{"formula": "NaAlAs2O7", "sg": "P21/c, No. 14", "xc": "r2SCAN", "rate of change of the band gap with pressure [meV/GPa]": 38.8, "calculated band gap volume deformation potential [eV]": -3.44, "calculated direct band gap deformation potential ∂Eg,dir/∂ln V [eV]": -3.48, "B [GPa]": 88.7}
{"formula": "LiAc(CO3)2", "sg": "C2/c", "xc": "r2SCAN", "rate of change of the band gap with pressure [meV/GPa]": 22.1, "calculated band gap volume deformation potential [eV]": -1.96, "calculated direct band gap deformation potential ∂Eg,dir/∂ln V [eV]": -1.53, "B [GPa]": 88.7}
{"formula": "CaP", "sg": "P-6m2, No. 187", "xc": "r2SCAN", "rate of change of the band gap with pressure [meV/GPa]": 4.2, "calculated band gap volume deformation potential [eV]": -0.22, "calculated direct band gap deformation potential ∂Eg,dir/∂ln V [eV]": -2.24, "B [GPa]": 52.8}
{"formula": "Mg2ScCr3Se8", "sg": "R-3m", "xc": "r2SCAN", "rate of change of the band gap with pressure [meV/GPa]": 12.2, "calculated band gap volume deformation potential [eV]": -0.83, "calculated direct band gap deformation potential ∂Eg,dir/∂ln V [eV]": -1.34, "d(log moment)/d(log volume)": 0.44, "B [GPa]": 68.1}